DFT results

At the r2SCAN+rVV10 with HSE06 band edges level, the Cd_i defect in tetragonal HgCd3Te4 in #121 (growth conditions most conducive to defect formation) (remark: further charges may be stable) shows a formation energy in the +2 charge state with the Fermi level at the valence band maximum of 0.12 eV, a formation energy in the +1 charge state with the Fermi level at the valence band maximum of 1.24 eV and a formation energy in the 0 charge state with the Fermi level at the valence band maximum of 2.38 eV. According to r2SCAN with HSE06 band edges, the La_Ca defect in monoclinic Ba2Ca(BO3)2 in #12 (growth conditions most conducive to defect formation) (remark: further charges may be stable) has a formation energy in the +1 charge state with the Fermi level at the valence band maximum of -3.49 eV. According to r2SCAN with HSE06 band edges, the Sm_Sr defect in tetragonal strontium titanate in #99 (growth conditions most conducive to defect formation) (remark: By its imaginary polar vibration the perfect crystal would distort at 0 K, and these numbers are for the undistorted form) has a formation energy in the +1 charge state with the Fermi level at the valence band maximum of -3.32 eV and a formation energy in the 0 charge state with the Fermi level at the valence band maximum of 0.04 eV. According to r2SCAN with HSE06 band edges, N on O's site in Sr2ZnSi2O7 in P-421m (site 2c at 0 0.5 0.84, in the growth that favours it most) (remark: further charges may be stable) has a formation energy in the 0 charge state with the Fermi level at the valence band maximum of 2.72 eV and a formation energy in the -1 charge state with the Fermi level at the valence band maximum of 4.88 eV. According to r2SCAN with HSE06 band edges, the Sn_Tl defect in rhombohedral KTlO2 in #166 (growth conditions most conducive to defect formation) (remark: further charges may be stable) has a formation energy in the +1 charge state with the Fermi level at the valence band maximum of -2.13 eV and a formation energy in the 0 charge state with the Fermi level at the valence band maximum of -0.08 eV. According to r2SCAN with HSE06 band edges, O vacancy in Sr2Al2O5 in Ima2 (site 8c at 0.01 0.75 0.25, in the growth that favours it most) (remark: further charges may be stable) has a formation energy in the +2 charge state with the Fermi level at the valence band maximum of -5.13 eV, a formation energy in the +1 charge state with the Fermi level at the valence band maximum of -2.08 eV and a formation energy in the 0 charge state with the Fermi level at the valence band maximum of 1.69 eV. According to r2SCAN with HSE06 band edges, Mg on Sr's site in SrMgGe in Pnma (in the growth that favours it most) has a formation energy in the 0 charge state with the Fermi level at the valence band maximum of 0.58 eV. At the r2SCAN with HSE06 band edges level, N on O's site in scheelite-type KTcO4 in I41/a (in the growth that favours it most) shows a formation energy in the +1 charge state with the Fermi level at the valence band maximum of 1.35 eV, a formation energy in the 0 charge state with the Fermi level at the valence band maximum of 3.22 eV and a formation energy in the -1 charge state with the Fermi level at the valence band maximum of 6.62 eV. At the r2SCAN with HSE06 band edges level, the Sn_Ba defect in cubic barium stannate (growth conditions most conducive to defect formation) (remark: further charges may be stable) shows a formation energy in the +2 charge state with the Fermi level at the valence band maximum of -1.77 eV, a formation energy in the +1 charge state with the Fermi level at the valence band maximum of -0.21 eV and a formation energy in the 0 charge state with the Fermi level at the valence band maximum of 1.22 eV. At the r2SCAN with HSE06 band edges level, Li on Mg's site in SrMgSbF in P4/nmm (in the growth that favours it most) shows a formation energy in the 0 charge state with the Fermi level at the valence band maximum of 0.74 eV and a formation energy in the -1 charge state with the Fermi level at the valence band maximum of 0.78 eV. At the r2SCAN with HSE06 band edges level, the Br_S defect in orthorhombic YPS in #62 (Wyckoff position 4c at (0.49, 0.25, 0.69), growth conditions giving the defect its lowest formation energy) shows a formation energy in the +1 charge state with the Fermi level at the valence band maximum of -0.30 eV and a formation energy in the 0 charge state with the Fermi level at the valence band maximum of 0.59 eV. According to r2SCAN with HSE06 band edges, the H_i defect in tetragonal BeSiP2 in #122 (growth conditions most conducive to defect formation) has a formation energy in the +1 charge state with the Fermi level at the valence band maximum of 0.93 eV and a formation energy in the -1 charge state with the Fermi level at the valence band maximum of 3.61 eV.